First-principles data

[PBEsol] Sn4ZnS5 (space group I4/mmm): conventional cell volume = 460.7 Å³, number of formula units Z = 2